Simulation summary

Q: What does PBEsol+DMFT give for a (110)-oriented surface of RhNiCu₄ intermetallic (space group No. 123) (5.4 Å thin film)?
A: The electronic heat capacity coefficient γ is 49.662 mJ/(mol K²).

Task: estimate the PBEsol+DMFT result for Fe₃Sn₂ intermetallic (space group No. 166).
Answer: electronic heat capacity coefficient γ 119.45 mJ/(mol K²)

Q: What does PBEsol+DMFT give for iron monosilicide (FeSi) (space group No. 14) (ε = +1.6% along [100], all other strain components zero)?
A: The electronic heat capacity coefficient γ is 9.534 mJ/(mol K²).
Experiment gives FeSi (cubic, P213) a Sommerfeld coefficient of 5.1 mJ/(mol K²) (linear term below 0.1 K, from defect-induced carriers).

Q: What does PBEsol+DMFT give for rhombohedral Ni3Se2 (space group R32)?
A: The electronic heat capacity coefficient γ is 8.615 mJ/(mol K²).